Calculated properties

Sr2PtTiO6 [No. 87], electron transport by HSE06 + spin-orbit coupling → Seebeck coefficient at 300 K (doping 1e+18 per cm³) -534 μV/K, Seebeck coefficient at 300 K (doping 1e+19 per cm³) -337 μV/K, Seebeck coefficient at 300 K (doping 1e+20 per cm³) -154 μV/K, Seebeck coefficient at 300 K (doping 1e+21 per cm³) -56 μV/K
scheelite-type CaSeO4, O-site N, in equilibrium with the competing phases the host would decompose into by r2SCAN with HSE06 band edges (remark: further charges may be stable) → formation energy with Fermi level in mid gap 5.05 eV
NaPu4Br10 [No. 87] by r2SCAN+U → electrons per atom (filled shells, Pu 6d) 1.3, electrons per atom (filled shells, Pu 5f) 5.8, band centre from the Fermi level (filled shells, Pu 5f) -0.88 eV, electrons per atom (filled shells, Br 4p) 5.4, band centre from the Fermi level (filled shells, Br 4p) -4.75 eV
Ag3Au3O4 [No. 166], uniaxial strain ∥ [0001]: +3.6%, transverse dimensions constant by DFT-LDA → density of states within about 0.2 eV of the Fermi level 0.751 states/eV per atom
BaSnS3 [No. 62], S-site N, Wyck. 4c, x/a = 0.47, y/b = 0.25, z/c = 0.1 by r2SCAN+rVV10 with HSE06 band edges (remark: further charges may be stable) → zero phonon line (electron capture at charge 0) 0.91 eV, mean phonon energy (electron capture at charge 0) 28 meV, classical barrier to nonradiative capture (electron capture at charge 0) 0.04 eV
RbTl3I4 [Cmmm] by r2SCAN+rVV10 → energy above hull 21 meV/atom, cohesive energy 2.66 eV/atom, density 5.74 g/cm³, formation energy with spin-orbit coupling -0.882 eV/atom
defect chalcopyrite CdAl2Se4 [No. 82], keeping the MgAl2Se4 lattice by Hartree-Fock → lowest optical phonon at the zone centre (negative if imaginary) 73.47 cm⁻¹
monteponite (CdO), (111) surface plane, outermost layer a half-occupied layer of O, subsurface Cd by r2SCAN meta-GGA → tensile surface stress averaged over directions -0.8 N/m
AgTaI6 [No. 12], keeping the NaTaI6 lattice by HSE06+D3 → theoretical band gap 1.1 eV
Ba2NiIrGa6 [No. 166] by r2SCAN meta-GGA → elastic constant (C11) 130 GPa, elastic constant (C12) 57.5 GPa, elastic constant (C13) 52.4 GPa, elastic constant (C33) 119 GPa, elastic constant (C44) 51.5 GPa, elastic constant (C14) -21.9 GPa
Rh2Th2O7 [No. 227] by r2SCAN meta-GGA → volume 13 Å³/atom
Hf3O3N2 [No. 8] by r2SCAN meta-GGA → largest shear thickness coupling k2 0.3 %, largest clamped film e31f 0.23 C/m², largest harvesting figure 0.5 GPa
ScInSeS [No. 160] by r2SCAN meta-GGA → electrons per atom (filled shells, S 3p) 4.8, band centre from the valence band top (filled shells, S 3p) -3.15 eV
YRh6Sb4 [No. 187] by r2SCAN meta-GGA → field gradient Vzz (Y) -3.24 ×10²¹ V/m², field gradient's asymmetry (Y) 0.00
Fe5O8 [No. 12], at T = 300 K by r2SCAN+U → lattice thermal conductivity 6.6 W/(m K), isotopically pure lattice thermal conductivity 6.6 W/(m K), lattice thermal conductivity in 100 nm grains 4.6 W/(m K), lattice thermal diffusivity 2.2 mm²/s, isochoric heat capacity 2.94 MJ/(m³ K), heat capacity weighted anharmonic linewidth percent of frequency 2.5
Cu2InTe2S [No. 9] by HSE06 hybrid DFT → theoretical band gap 0.0 eV